Computed values

[DFT-LDA] Li2SiS3 (space group Imm2): ΔH_f = -1.18 eV/atom
[HSE06 hybrid DFT] Li2Bi2Nb2O9 (space group P-3c1): ΔH_f = -2.07 eV/atom
[r2SCAN meta-GGA] tetragonal magnesium silicon arsenide (MgSiAs2) (space group P-42c): ΔH_f = -0.37 eV/atom
[r2SCAN meta-GGA] tetragonal Al5FeTi (space group P4/mmm): ΔH_f = -0.32 eV/atom
[MACE-MPA-0 (machine-learned potential)] tetragonal GaFe4Pt4 (space group I4/mmm): ΔH_f = -0.25 eV/atom
[r2SCAN meta-GGA] monoclinic niobium monofluoride (NbF) (space group P2_1/c): ΔH_f = -2.02 eV/atom
[r2SCAN+rVV10] skutterudite Ru4LaP12: ΔH_f = -0.79 eV/atom
[WC] rhombohedral BiRbSe2 (space group R-3m): ΔH_f = -0.78 eV/atom
[r2SCAN+U] monoclinic ScCuAgCl6 (space group C2/c): ΔH_f = -1.45 eV/atom
[r2SCAN+U] RaLa2Cr2TiO9 (space group Cmmm): ΔH_f = -3.20 eV/atom
[r2SCAN meta-GGA] BaSiF (space group R-3m): ΔH_f = -2.25 eV/atom
[r2SCAN meta-GGA] VPd6Tl (space group Fm-3m): ΔH_f = -0.20 eV/atom
[r2SCAN meta-GGA] Mg6Tl2N (space group Fm-3m): ΔH_f = -0.27 eV/atom
[r2SCAN-L] rhombohedral TaNi2MgO6 (space group R3) (remark: doubtful: it includes the strain energy of another functional's geometry): ΔH_f = -2.10 eV/atom
[MS2] cubic InCuPtHf (space group F-43m) (remark: doubtful: it includes the strain energy of another functional's geometry): ΔH_f = -0.60 eV/atom
[r2SCAN meta-GGA] Ca3AlN3 (space group P21/c): ΔH_f = -1.21 eV/atom